Calculated properties

compound & symmetry & theory & remark & result \\
\hline
Mg$_{2}$Mn$_{3}$O$_{8}$ & P6$_{3}$mc & HSE06 & doubtful: the cells may differ in a second way, such as a distortion that only some of them made, so their differences needn't come from the stated change & unit cell volume 262.9 Å³; number of atoms in the cell 26; volume per atom 10.11 Å³ \\
Sr2AlNbO6 & Fm-3m & r2SCANh & - & unit cell volume 468.6 Å³; number of formula units Z 4; volume per atom 11.72 Å³ \\
Ga$_{6}$As$_{5}$N & P31m & r2SCAN & - & unit cell volume (Z = 1) 245.0 Å³ \\
HfTiC$_{2}$ & R$\bar{3}$m & SevenNet-l3i5 (machine-learned potential) & - & unit cell volume (hexagonal axes, 12 atoms) 137.0 Å³; volume per atom 11.42 Å³ \\
TiPt$_{8}$ & I4/mmm & HISS & - & unit cell volume 267.4 Å³; number of formula units Z 2 \\
MgMn$_{2}$Fe$_{2}$(PO$_{4}$)$_{4}$ & Pm & r2SCAN+U & - & unit cell volume (25 atoms) 289.0 Å³; volume per atom 11.56 Å³ \\
SrMg$_{2}$P$_{2}$O$_{8}$ & P$\bar{3}$ & PBEsol & - & unit cell volume 186.0 Å³; number of atoms in the cell 13 \\
W$_{4}$GeC$_{2}$As & P$\bar{6}$m2 & PBEsol & - & unit cell volume (Z = 1) 105.4 Å³ \\
LuS2 & P4/nmm & SevenNet-l3i5 (machine-learned potential) & - & unit cell volume (Z = 2) 112.4 Å³ \\
MgSnCu4 & F-43m & r2SCAN+SOC & - & unit cell volume (24 atoms) 341.4 Å³ \\
AlB$_{5}$N$_{5}$P & P3m1 & LDA & - & unit cell volume 117.0 Å³; number of formula units Z 1 \\
copper(II) orthovanadate & P$\bar{1}$ & r2SCAN & - & unit cell volume 137.3 Å³; number of formula units Z 1; volume per atom 10.56 Å³ \\
W2Mo2Ru3Rh & Pm & r2SCAN & - & unit cell volume (Z = 1) 117.5 Å³ \\
PdAgSn2Al2 & P-6m2 & PET-OMat-S (machine-learned potential) & - & unit cell volume 125.9 Å³; number of atoms in the cell 6; volume per atom 20.98 Å³ \\
FeTeCl$_{7}$ & P1 & r2SCAN+U+rVV10 & - & unit cell volume (Z = 2) 506.9 Å³ \\
zirconium ditelluride & R$\bar{3}$m & r2SCAN+D3(BJ) & - & unit cell volume (hexagonal axes) 287.6 Å³; number of formula units Z 3 \\